{"compound": "MnCoSb2", "space_group": "P-3m1", "method": "GGA-PBE", "volume of the unit cell [Å³]": 75.12, "number of formula units Z": 1, "volume per atom [Å³]": 18.78}
{"compound": "livingstonite (HgSb₄S₈)", "method": "GGA-PBEsol", "volume of the unit cell [Å³]": 2409, "number of formula units Z": 8, "volume per atom [Å³]": 23.16}
{"compound": "TiCo₂Pt", "space_group": "P4/mmm", "method": "SevenNet-l3i5 (machine-learned potential)", "volume of the unit cell (Z = 1) [Å³]": 52.28}
{"compound": "Sr₃CaHg₂Sn₂", "space_group": "P4̄m2", "method": "BLYP", "volume of the unit cell (8 atoms) [Å³]": 269.4}
{"compound": "rock salt NaF", "method": "GGA-PBE", "volume of the unit cell (Z = 4) [Å³]": 104.1}
{"compound": "kyawthuite (BiSbO₄)", "method": "r²SCAN+rVV10", "volume of the unit cell [Å³]": 309.4, "number of formula units Z": 4}
{"compound": "xifengite (Fe₅Si₃)", "method": "vdW-DF-C09", "volume of the unit cell (Z = 2) [Å³]": 177.8}
{"compound": "ThSnS", "space_group": "P4/nmm", "method": "r²SCAN+rVV10", "volume of the unit cell (6 atoms) [Å³]": 147.8, "volume per atom [Å³]": 24.64}
{"compound": "HfSnS₄", "space_group": "P3̄m1", "method": "rVV10", "volume of the unit cell [Å³]": 139.2, "number of atoms in the cell": 6}
{"compound": "CsSc2F7", "space_group": "Cmcm", "method": "r²SCAN+rVV10", "volume of the unit cell (40 atoms) [Å³]": 722.0}
{"compound": "SrCuMnGe₂", "space_group": "I4̄m2", "method": "MACE-MPA-0 (machine-learned potential)", "volume of the unit cell (10 atoms) [Å³]": 195.9}
{"compound": "Ca₃As₂", "space_group": "P3̄m1", "method": "DFT-LDA", "volume of the unit cell [Å³]": 128.7, "number of formula units Z": 1}
{"compound": "CaZr₂TeO₈", "space_group": "Cmmm", "method": "r²SCAN", "volume of the unit cell (Z = 2) [Å³]": 307.6}
{"compound": "Ru₂Ir", "space_group": "P6₃/mmc", "method": "GGA-PBEsol", "volume of the unit cell [Å³]": 81.54, "number of atoms in the cell": 6}
{"compound": "Ba6Hf5TiO18", "space_group": "P-3m1", "method": "r²SCAN", "volume of the unit cell (30 atoms) [Å³]": 427.5}
{"compound": "Y₆Rh₅Ga", "space_group": "Immm", "method": "r²SCAN", "volume of the unit cell [Å³]": 490.3, "number of atoms in the cell": 24}
{"compound": "Y₆Zn₄AlGa", "space_group": "C2/m", "method": "PET-OMAD-S (machine-learned potential)", "volume of the unit cell (24 atoms) [Å³]": 528.2}
{"compound": "RbAlTh2Ti2O10", "space_group": "P21/c", "method": "r²SCAN", "volume of the unit cell (Z = 2) [Å³]": 430.1}
{"compound": "Y₅ScSe₃S₃", "space_group": "Cm", "method": "r²SCAN+rVV10", "volume of the unit cell (24 atoms) [Å³]": 526.0, "volume per atom [Å³]": 21.92}
{"compound": "Cs2CdFeO4", "space_group": "I-4", "method": "r²SCAN+U", "volume of the unit cell (Z = 2) [Å³]": 309.0, "volume per atom [Å³]": 19.31}
{"compound": "Li₃IrTe₆", "space_group": "R3̄m", "method": "r²SCAN+D4", "volume of the unit cell (hexagonal axes) [Å³]": 788.7, "number of atoms in the cell": 30}
{"compound": "Ni₂AuAgSb₄", "space_group": "P2/m", "method": "r²SCAN+rVV10", "volume of the unit cell (Z = 1) [Å³]": 161.2}
{"compound": "L21 Co₂FeSi", "method": "OFR2", "volume of the unit cell [Å³]": 173.0, "number of atoms in the cell": 16}
{"compound": "BaAg₂Se₂", "space_group": "I4/mmm", "method": "DFT-LDA", "volume of the unit cell (Z = 2) [Å³]": 233.7}
{"compound": "Li₂Pd₅Si", "space_group": "Pbam", "method": "r²SCAN", "volume of the unit cell (Z = 2) [Å³]": 215.8}
{"compound": "ScPd₂Zn₂", "space_group": "C2/m", "method": "r²SCAN", "volume of the unit cell (Z = 2) [Å³]": 158.4}
{"compound": "CrRh", "space_group": "Pmma", "method": "GGA-PBEsol", "volume of the unit cell [Å³]": 49.52, "number of atoms in the cell": 4, "volume per atom [Å³]": 12.38}
{"compound": "InGa₅PAs₅", "space_group": "Cm", "method": "PBE+D3(BJ)", "volume of the unit cell (Z = 2) [Å³]": 568.6}
{"compound": "Ta₄CrMn", "space_group": "Amm2", "method": "PET-OMat-S (machine-learned potential)", "volume of the unit cell [Å³]": 190.5, "number of atoms in the cell": 12, "volume per atom [Å³]": 15.88}
{"compound": "TiNiAl5", "space_group": "Cm", "method": "EAM (force field)", "remark": "doubtful: it relaxed to a cell whose proportions differ from the given one's by over 8%", "volume of the unit cell (14 atoms) [Å³]": 226.5}
{"compound": "Ac₈Mg₇Ir₄", "space_group": "P3̄", "method": "r²SCAN+rVV10", "volume of the unit cell [Å³]": 623.2, "number of atoms in the cell": 19, "volume per atom [Å³]": 32.80}
{"compound": "Mg₆Pt₂Ag", "space_group": "P3̄m1", "method": "GGA-PBEsol", "volume of the unit cell (Z = 1) [Å³]": 157.0}